DFT results

DFT (r2SCAN) predicts that MgPd<sub>15</sub>Bi<sub>4</sub> [#123] has an unscreened plasma energy of the conduction electrons of 2.79 eV, an unscreened plasma energy (minimum over polarisation directions) of 2.06 eV, a negative of the ratio of the real to the imaginary part of the permittivity at 633 nm of 0.15, a solar absorptance at zero transmittance of 37 %, a T<sub>lum</sub> (film thickness 10 nm) of 14 % and a hyperbolic bandwidth of 0.00 eV.